Calculated properties

At the r2SCAN+rVV10 shifted to the HSE06 gap level, CsCuPSe3 (P21/c) shows a static index of refraction (electronic only) of 2.37, an optical dielectric constant of 5.63, an index of refraction at 589 nm of 2.55, a Δn (long-wavelength limit) of 0.249, a birefringence at 589 nm of 0.295 and a direct optical absorption onset E$_{onset}$ at 1 μm⁻¹ of 2.71 eV. At the DFT-r2SCAN level, cubic Co$_{3}$Th$_{3}$Sb$_{4}$ (I$\bar{4}$3d) shows a DOS at the Fermi level of 0.85 per eV per atom. According to DFT-r2SCAN, orthorhombic ZnCu$_{2}$La$_{2}$ (Cmmm) has a n(Zn 3d) per atom summed over filled states of 9.9 and a barycentre of the filled part of the Zn 3d band referenced to the Fermi energy of -7.13 eV. According to r2SCAN+rVV10, monoclinic SrSn$_{2}$Cl$_{6}$·5H$_{2}$O (C2/c) has a hull distance of 2 meV/atom, an atomisation energy per atom of 3.62 eV per atom, a crystallographic density D$_{x}$ of 2.95 g/cc and an E$_{form}$ (SOC) of -1.356 eV per atom. At the DFT-r2SCAN level, AuSiAs (C2) shows an energy spacing of the two uppermost valence bands of 1.25 eV. According to r2SCAN+rVV10, BeZn3Te4 (R3m) has an enthalpy of formation of -0.5 eV per atom. According to r2SCAN+rVV10, orthorhombic LaBr$_{3}$ (Cmcm) has an electron effective mass m* (in-plane) of 2.3 m_e, a density of states effective mass for electrons of 1.6 m_e, an electron effective density of states (Nc) at room temperature of 5.3e+19 cm^-3, a gap to the next-higher conduction band of 0.15 eV, a m$_{h}$* of 0.91 m_e and an in-plane m$_{h}$* of 0.68 m_e. At the HSE06 + spin-orbit coupling level, cubic Cu$_{3}$AsO$_{4}$ (P$\bar{4}$3m) shows an intrinsic σ/τ at room temperature of 0.0036 ×10¹⁸ per Ω m s and an intrinsic σ/τ at 600 K of 0.31 ×10¹⁸ per Ω m s. According to DFT-r2SCAN, tetragonal Ca$_{4}$GeSb (P4/mmm) has a Ge NQCC (absolute value) of 3.76 MHz, a highest-frequency Ge NQR line of 0.626 MHz, a zz component of the Sb electric-field-gradient tensor in its principal axis system of 0.40 ×10²¹ V/m², an EFG asymmetry parameter η at the Sb site of 0.00, a Sb NQCC (absolute value) of 5.24 MHz and a highest-frequency Sb NQR line of 1.57 MHz. At the r2SCAN+rVV10 level, orthorhombic Th$_{3}$B$_{2}$C$_{3}$ (Cmmm) shows an enthalpy of formation of -0.5 eV per atom. According to r2SCAN+rVV10, orthorhombic RuTi$_{2}$O$_{7}$ (Cmc2$_{1}$) has a crystallographic density D$_{x}$ of 4.71 g/cc, an E$_{compound}$ − E$_{competing}$ phases of 68 meV/atom and an atomisation energy per atom of 5.99 eV per atom. At the r2SCAN+D3(BJ) level, rhombohedral ZrSe$_{2}$ (R$\bar{3}$m) (at the lattice parameters of ZrS$_{2}$) shows a mean nearest-neighbor separation of 2.651 Å and a mean bond length between the Se site and its 3 nearest neighbours of 2.651 Å. At the DFT-r2SCAN level, ZrNb7 (R-3m) shows a real permittivity ε′ at 633 nm of -4.2 and an Im(ε) at 633 nm of 14. According to DFT-r2SCAN, orthorhombic ZrMnZnS$_{4}$ (Imma) has a n(Zn 3d) per atom summed over filled states of 10, a barycentre of the filled part of the Zn 3d band referenced to the Fermi energy of -7.28 eV, a n(Mn 3d) per atom summed over filled states of 5.3, a barycentre of the filled part of the Mn 3d band referenced to the Fermi energy of -2.93 eV, a n(Zr 4d) per atom summed over filled states of 2.5 and a n(S 3p) per atom summed over filled states of 4.9. At the r2SCAN+rVV10 level, a (11$\bar{1}$)-oriented surface of monoclinic Ba$_{3}$Si$_{2}$As$_{4}$ (C2/c) (terminated by Ba over As, from the bulk band edges) shows a valence band maximum below the vacuum level of 2.5 eV. According to DD-RSH-CAM, the Zn vacancy in orthorhombic ZnMg$_{2}$SeS$_{2}$ (Cmc2$_{1}$) has a (0/-) thermodynamic transition level above the valence band edge of 2.12 eV, a (0/-) thermodynamic transition level below the conduction band edge of 2.57 eV, a (-/2-) thermodynamic transition level above the valence band edge of 2.14 eV and a (-/2-) thermodynamic transition level below the conduction band edge of 2.55 eV.